At the r2SCAN + SOC level, electrons in Ca4Bi6O13 (space group Amm2) shows a thermopower S with 1e+18 carriers/cm³ at 900 K of -640 μV K⁻¹, a thermopower S with 1e+19 carriers/cm³ at 900 K of -442 μV K⁻¹, a thermopower S with 1e+20 carriers/cm³ at 900 K of -244 μV K⁻¹ and a thermopower S with 1e+21 carriers/cm³ at 900 K of -58 μV K⁻¹.

According to HSE06 + SOC, electrons in LuPdAs (space group P-62m) has a thermopower S with 1e+18 carriers/cm³ at 900 K of 0 μV K⁻¹, a thermopower S with 1e+19 carriers/cm³ at 900 K of -1 μV K⁻¹, a thermopower S with 1e+20 carriers/cm³ at 900 K of -8 μV K⁻¹ and a thermopower S with 1e+21 carriers/cm³ at 900 K of -51 μV K⁻¹.

According to DFT-HSE06, electrons in ErSeI (space group Pmmn) has a thermopower S with 1e+18 carriers/cm³ at 900 K of -754 μV K⁻¹, a thermopower S with 1e+19 carriers/cm³ at 900 K of -556 μV K⁻¹, a thermopower S with 1e+20 carriers/cm³ at 900 K of -359 μV K⁻¹ and a thermopower S with 1e+21 carriers/cm³ at 900 K of -172 μV K⁻¹.

According to r2SCAN + SOC, holes in FeSi4P4 (space group P1) (remark: The undoped crystal's own electrons and holes change the coefficient by 10 μV/K or more up to 10¹⁸ per cm³ at 900 K, and the second set's often at heavier doping and lower temperature too. Those values hang on the gap, and on giving electrons and holes the same relaxation time. r2SCAN usually makes a gap too narrow. HSE06 gives these bands a gap of 1.76 eV) has a thermopower S with 1e+18 carriers/cm³ at 900 K of 650 μV K⁻¹, a thermopower S with 1e+19 carriers/cm³ at 900 K of 637 μV K⁻¹, a thermopower S with 1e+20 carriers/cm³ at 900 K of 441 μV K⁻¹ and a thermopower S with 1e+21 carriers/cm³ at 900 K of 246 μV K⁻¹.

At the r2SCAN + SOC level, electrons in ZnTaO3F (space group P-1) shows a thermopower S with 1e+18 carriers/cm³ at 900 K of -775 μV K⁻¹, a thermopower S with 1e+19 carriers/cm³ at 900 K of -577 μV K⁻¹, a thermopower S with 1e+20 carriers/cm³ at 900 K of -379 μV K⁻¹ and a thermopower S with 1e+21 carriers/cm³ at 900 K of -188 μV K⁻¹.

At the HSE06 + SOC level, electrons in Ge2TeS2 (space group Cc) shows a thermopower S with 1e+18 carriers/cm³ at 900 K of -724 μV K⁻¹, a thermopower S with 1e+19 carriers/cm³ at 900 K of -526 μV K⁻¹, a thermopower S with 1e+20 carriers/cm³ at 900 K of -329 μV K⁻¹ and a thermopower S with 1e+21 carriers/cm³ at 900 K of -140 μV K⁻¹.

According to r2SCAN + SOC, electrons in HfS3 (space group P21/m) has a thermopower S with 1e+18 carriers/cm³ at 900 K of -666 μV K⁻¹, a thermopower S with 1e+19 carriers/cm³ at 900 K of -470 μV K⁻¹, a thermopower S with 1e+20 carriers/cm³ at 900 K of -277 μV K⁻¹ and a thermopower S with 1e+21 carriers/cm³ at 900 K of -124 μV K⁻¹.

At the r2SCAN + SOC level, electrons in Sr3Ta2O8 (space group C2/c) shows a thermopower S with 1e+18 carriers/cm³ at 900 K of -781 μV K⁻¹, a thermopower S with 1e+19 carriers/cm³ at 900 K of -582 μV K⁻¹, a thermopower S with 1e+20 carriers/cm³ at 900 K of -384 μV K⁻¹ and a thermopower S with 1e+21 carriers/cm³ at 900 K of -186 μV K⁻¹.

At the r2SCAN + SOC level, holes in C5A3 (pentacalcium trialuminate) (remark: The holes are so heavy that they may hop rather than move in bands, which the calculation assumes) shows a thermopower S with 1e+18 carriers/cm³ at 900 K of 866 μV K⁻¹, a thermopower S with 1e+19 carriers/cm³ at 900 K of 668 μV K⁻¹, a thermopower S with 1e+20 carriers/cm³ at 900 K of 469 μV K⁻¹ and a thermopower S with 1e+21 carriers/cm³ at 900 K of 272 μV K⁻¹.

According to HSE06 + SOC, holes in Na2MgB4N4H20 (space group I41/a) (remark: The holes are so heavy that they may hop rather than move in bands, which the calculation assumes) has a thermopower S with 1e+18 carriers/cm³ at 900 K of 835 μV K⁻¹, a thermopower S with 1e+19 carriers/cm³ at 900 K of 636 μV K⁻¹, a thermopower S with 1e+20 carriers/cm³ at 900 K of 438 μV K⁻¹ and a thermopower S with 1e+21 carriers/cm³ at 900 K of 238 μV K⁻¹.

According to r2SCAN + SOC, electrons in ordered BaTe0.5Se1.5 (space group Immm) (remark: The undoped crystal's own electrons and holes change the coefficient by 10 μV/K or more up to 10²¹ per cm³ at 300 K, up to 10²¹ at 600 K and up to 10²¹ at 900 K, and the second set's often at heavier doping and lower temperature too. Those values, of which some even have their sign reversed, hang on the overlap, and on giving electrons and holes the same relaxation time. r2SCAN can close a real gap. HSE06 gives these bands no gap) has a thermopower S with 1e+18 carriers/cm³ at 900 K of -3 μV K⁻¹, a thermopower S with 1e+19 carriers/cm³ at 900 K of -3 μV K⁻¹, a thermopower S with 1e+20 carriers/cm³ at 900 K of -3 μV K⁻¹ and a thermopower S with 1e+21 carriers/cm³ at 900 K of 1 μV K⁻¹.

At the r2SCAN + SOC level, electrons in yttrium scandate (space group P63cm) shows a thermopower S with 1e+18 carriers/cm³ at 900 K of -735 μV K⁻¹, a thermopower S with 1e+19 carriers/cm³ at 900 K of -536 μV K⁻¹, a thermopower S with 1e+20 carriers/cm³ at 900 K of -338 μV K⁻¹ and a thermopower S with 1e+21 carriers/cm³ at 900 K of -143 μV K⁻¹.